Computed values

Formula & Symmetry & Theory & Remark & Result \\
\hline
TlHfSe$_{2}$ & P$\bar{3}$m1 & r2SCAN+rVV10 & - & volume of the conventional unit cell (4 atoms) 101.5 Å³ \\
LiRhS2 & P-3m1 & DFT (r2SCAN) & - & volume of the conventional unit cell 62.85 Å³; number of atoms in the cell 4 \\
Cs$_{3}$Ag$_{2}$VCl$_{9}$ & P$\bar{3}$m1 & r2SCAN+U+rVV10 & - & volume of the conventional unit cell 401.4 Å³; number of formula units Z 1 \\
Sr$_{2}$HfTiO$_{6}$ & P4/m & DFT (PBEsol) & - & volume of the conventional unit cell 126.9 Å³; number of formula units Z 1 \\
BiFeO3 & R3c & DFT (PBEsol) & not the ground state & volume of the conventional unit cell (hexagonal axes) 345.5 Å³; number of atoms in the cell 30 \\
chalcopyrite copper aluminium ditelluride & - & DFT (PBE) & - & volume of the conventional unit cell 449.1 Å³; number of formula units Z 4 \\
HfMn2As2 & I4/mmm & DFT (r2SCAN) & - & volume of the conventional unit cell 147.5 Å³; number of atoms in the cell 10 \\
TaWMo & Amm2 & HSE12 & - & volume of the conventional unit cell 195.0 Å³; number of formula units Z 4 \\
ordered Fr$_{2}$PdSb$_{0.25}$As$_{0.75}$ & Imm2 & DFT (PBEsol) & - & volume of the conventional unit cell (32 atoms) 1206 Å³ \\
Sn$_{2}$BO$_{3}$Br & P321 & PET-OMAD-S (machine-learned potential) & - & volume of the conventional unit cell (7 atoms) 132.7 Å³ \\
LiSi$_{2}$As$_{3}$ & Imm2 & PET-MAD-S 1.6 (machine-learned potential) & - & volume of the conventional unit cell 258.8 Å³; number of formula units Z 2 \\
CaAgZn$_{2}$ & R3m & PET-MAD-S 1.6 (machine-learned potential) & - & volume of the conventional unit cell (hexagonal axes, 12 atoms) 253.3 Å³ \\